Computed values

DFT (r2SCAN) gives ordered Sn0.5Si0.5O2 (#20) a unit cell volume of 385.8 Å³ and a number of atoms in the cell of 24. hybrid DFT (HSE06) gives Rb2W2O7 (#14) a unit cell volume (Z = 2) of 346.5 Å³. PET-MAD-S 1.6 (machine-learned potential) gives ZrNb5Ir2 (P-4m2) a unit cell volume (8 atoms) of 139.8 Å³. EAM (force field) gives Ta5W (#123) a unit cell volume of 105.4 Å³ and a number of formula units Z of 1. PET-OMAD-S (machine-learned potential) gives Hf2TaC2N (#156) a unit cell volume (Z = 1) of 69.25 Å³. PET-OMat-S (machine-learned potential) predicts that CuMnV2Se7 (#5) has a unit cell volume of 525.9 Å³, a number of atoms in the cell of 22 and a volume per atom of 23.90 Å³. PET-OMat-S (machine-learned potential) gives ordered Mg0.25Zn0.75O (#156) a unit cell volume (8 atoms) of 98.91 Å³ and a volume per atom of 12.36 Å³. PET-OMat-S (machine-learned potential) predicts that Ag10NiPdSn4 (Fmm2) has a unit cell volume of 1189 Å³ and a number of atoms in the cell of 64. DFT-PBEsol gives MoAgGa2 (#123) a unit cell volume (4 atoms) of 60.43 Å³. PET-OMat-S (machine-learned potential) gives Au2AgCu2Zn2 (#12) a unit cell volume of 211.4 Å³ and a number of formula units Z of 2. DFT-PBEsol predicts that Zr2SnO3 (#187) has a unit cell volume of 83.67 Å³, a number of atoms in the cell of 6 and a volume per atom of 13.95 Å³. DFT (r2SCAN) gives MgSc2ON2 (#11) a unit cell volume (Z = 2) of 131.2 Å³. MACE-MPA-0 (machine-learned potential) gives ZnGeSe (P3m1) a unit cell volume of 61.61 Å³ and a number of formula units Z of 1. PET-MAD-S 1.6 (machine-learned potential) predicts that AuAl8 (I4/mmm) has a unit cell volume of 284.2 Å³ and a number of atoms in the cell of 18. DFT (r2SCAN) gives Ba2Mg5Si3 (#99) a unit cell volume of 255.1 Å³ and a number of atoms in the cell of 10. r²SCAN+U gives Cu2HfO3 (#185) a unit cell volume of 324.0 Å³, a number of atoms in the cell of 24 and a volume per atom of 13.50 Å³.